Computed values

* CuBaTeF (space group P4/nmm, No. 129): r²SCAN unit cell volume (8 atoms) 184.2 Å³, volume per atom 23.02 Å³
* Pt3PdSi4 (space group Pm, No. 6): PET-OMat-S (machine-learned potential) volume of the conventional unit cell (8 atoms) 122.1 Å³, volume per atom 15.26 Å³
* HgBa3N2O (space group P4/mmm, No. 123): r²SCAN unit-cell volume (7 atoms) 161.8 Å³
* ZnTl2F4 (space group I4/mmm, No. 139): r²SCAN+rVV10 conventional cell volume 228.5 Å³, number of atoms in the cell 14, volume per atom 16.32 Å³
* brezinaite (Cr3S4) (space group C2/m, No. 12): r²SCAN cell volume V 234.1 Å³, number of formula units Z 2, volume per atom 16.72 Å³
* PbCs2Cl4Br2 (space group I4/mmm, No. 139): HSE unit cell volume 650.0 Å³, number of formula units Z 2
* HfZr2TiN4 (space group C2/m): r²SCAN unit cell volume 181.6 Å³, number of atoms in the cell 16
* HfZrN2O (space group I4mm): MACE-MPA-0 (machine-learned potential) unit cell volume 178.4 Å³, number of formula units Z 2, volume per atom 17.84 Å³
* Cd3SbBr2Cl (space group Pm, No. 6): GGA-PBEsol unit cell volume (Z = 1) 259.4 Å³
* CdAu (space group P63/mmc, No. 194): SevenNet-l3i5 (machine-learned potential) unit-cell volume (4 atoms) 92.69 Å³
* PbCd3F8 (space group Pm-3m, No. 221): GGA-PBEsol cell volume V 167.9 Å³, number of atoms in the cell 12, volume per atom 13.99 Å³
* YIn3Sc2N6 (space group C2/m, No. 12): r²SCAN cell volume 301.1 Å³, number of atoms in the cell 24
* Fe2MoVAs4 (space group Pm, No. 6): r²SCAN unit cell volume 122.5 Å³, number of atoms in the cell 8, volume per atom 15.32 Å³
* inverse trirutile V2WO6: r²SCAN unit cell volume (Z = 2) 189.3 Å³
* Cu5Co (space group P2/m, No. 10): EAM (force field) unit-cell volume 70.28 Å³, number of atoms in the cell 6
* CdSe (space group P63/mmc): WC unit cell volume (Z = 2) 90.03 Å³